Computed values

Within r²SCAN, the In 3d core level of In4As3P [P-43m] (reference: indium, in space group 139) is found to have a binding energy from the valence band top of 443.90 eV, a binding energy shift of 0.00 eV, an initial state part of the shift of -0.53 eV and a screening part of the shift of 0.53 eV.
monoclinic NbVP₄ [Cm, monoclinic] was studied in r²SCAN, where its magnetic moment equals 0.00 μB/atom.
Within r2SCAN+U, the monoclinic La₄Ti₅Si₄O₂₂ (010) surface [C2/m, monoclinic] (terminated by a half-occupied layer of Ti₂O₁₂ over La₄Ti₃Si₄O₁₀) is found to have a theoretical gap at face of 0.54 eV.
tetragonal Fe₂MoO₆ [P4̄2₁m, tetragonal] was studied in r2SCAN+U, where its magnetisation equals 0.00 T and its lead of parallel spins over the best other order equals -191.4 meV per magnetic atom.
NTe [Cmcm] (started as Cmcm) was studied in r²SCAN, where its density of states within about 0.4 eV of the Fermi level equals 0.213 states/eV per atom.
Within r²SCAN, monoclinic Ag₃In₂Sn₂ [C2/m, monoclinic] is found to have a field gradient Vzz (In) of -8.93 ×10²¹ V/m², a field gradient's asymmetry (In) of 0.33, a quadrupole coupling size (In) of 167 MHz, a highest NQR line (In) of 27.5 MHz, a field gradient Vzz (Sn) of 7.39 ×10²¹ V/m² and a field gradient's asymmetry (Sn) of 0.24.
Within r²SCAN, tetragonal Ca₂MgAg₃Al₄ [P4̄m2, tetragonal] is found to have a states at the Fermi level per eV per atom of its element (Ca 3d) of 0.45, a states at the Fermi level per eV per atom of its element (Ag 4d) of 0.070 and a states at the Fermi level per eV per atom of its element (Al 3p) of 0.70.
the orthorhombic La₂GeS₅ (100) surface [Pbam, orthorhombic] (d_slab = 7.7 Å) was studied in optB88-vdW, where its surface electron affinity equals 5.57 eV.